Simulation summary

1. P212121 ZnO2H2(001) on P3221 SiO2(01-11): r²SCAN+rVV10 with HSE06 band edges ΔE$_v$ (ZnO$_2$H$_2$ relative to SiO$_2$) 1.15 eV, ΔE$_c$ (ZnO$_2$H$_2$ relative to SiO$_2$) -1.79 eV
2. P42/mnm SnO2(100) on F-43m YPtSb(110): r²SCAN+rVV10 with HSE06 band edges ΔE$_v$ (SnO$_2$ relative to YPtSb) -3.43 eV, ΔE$_c$ (SnO$_2$ relative to YPtSb) -1.22 eV
3. MgGeP$_2$ (001) grown on InGaAs$_2$ (001) [zincblende (100)]: r²SCAN+rVV10 with HSE06 band edges (remark: not checked against measurements) ΔE$_v$ (MgGeP$_2$ relative to InGaAs$_2$) -0.80 eV, ΔE$_c$ (MgGeP$_2$ relative to InGaAs$_2$) 0.72 eV
4. MgO (100) grown on MgMoN$_2$ (10$\bar{1}$0), coincidence cell 4: r²SCAN+rVV10 with HSE06 band edges ΔE$_v$ (MgO relative to MgMoN$_2$) -4.47 eV, ΔE$_c$ (MgO relative to MgMoN$_2$) 0.940 eV
5. I-43d Bi4Ge3O12(110) on F-43m ZnTe(110): r²SCAN+rVV10 with HSE06 band edges ΔE$_v$ (Bi$_4$Ge$_3$O$_{12}$ relative to ZnTe) -2.69 eV
6. Cu$_2$CdGeTe$_4$ (103) grown on rhombohedral MoS$_2$ (0001): r²SCAN+rVV10 with HSE06 band edges ΔE$_v$ (Cu$_2$CdGeTe$_4$ relative to MoS$_2$) 0.85 eV, ΔE$_c$ (Cu$_2$CdGeTe$_4$ relative to MoS$_2$) -0.03 eV
7. ferroelectric orthorhombic HfO$_2$ (110) grown on ZnTiO$_3$ (10$\bar{1}$4): r²SCAN+rVV10 with HSE06 band edges ΔE$_v$ (HfO$_2$ relative to ZnTiO$_3$) 0.34 eV, ΔE$_c$ (HfO$_2$ relative to ZnTiO$_3$) 1.62 eV
8. SrS (100) grown on Cu$_2$CdSiTe$_4$ (001): r²SCAN+rVV10 with HSE06 band edges ΔE$_v$ (SrS relative to Cu$_2$CdSiTe$_4$) -1.50 eV, ΔE$_c$ (SrS relative to Cu$_2$CdSiTe$_4$) 0.77 eV
9. P-4m2 AlGaAs2(100) [zincblende (110)] on I-4 ZnGa2Te4(100): r²SCAN+rVV10 with HSE06 band edges ΔE$_v$ (AlGaAs$_2$ relative to ZnGa$_2$Te$_4$) 0.03 eV, ΔE$_c$ (AlGaAs$_2$ relative to ZnGa$_2$Te$_4$) 0.24 eV
10. tetragonal GeO$_2$ (110) grown on Rh$_2$S$_3$ (100): r²SCAN+rVV10 with HSE06 band edges ΔE$_v$ (GeO$_2$ relative to Rh$_2$S$_3$) -2.69 eV, ΔE$_c$ (GeO$_2$ relative to Rh$_2$S$_3$) -0.09 eV
11. BaSnO$_3$ (100) grown on monoclinic Al$_2$O$_3$ (100): r²SCAN+rVV10 with HSE06 band edges ΔE$_v$ (BaSnO$_3$ relative to Al$_2$O$_3$) 0.363 eV, ΔE$_c$ (BaSnO$_3$ relative to Al$_2$O$_3$) -3.69 eV
12. hexagonal CdSe (10$\bar{1}$0) grown on ThS$_2$ (001): r²SCAN+rVV10 with HSE06 band edges ΔE$_v$ (CdSe relative to ThS$_2$) -0.447 eV, ΔE$_c$ (CdSe relative to ThS$_2$) -0.637 eV